Simulation summary

With PBEsol+DMFT at 600 K, paramagnetic, we obtain for trigonal titanium dibromide in P-3m1, #164 (double counting: following, kelvin: 600) a PM-state E_gap (DMFT) of 0.7 eV, a maximum single-axis long-lived local moment of the paramagnetic phase from DMFT of 1.9 Bohr magnetons and a largest single-axis instantaneous local moment from dynamical mean-field theory of 2.10 Bohr magnetons.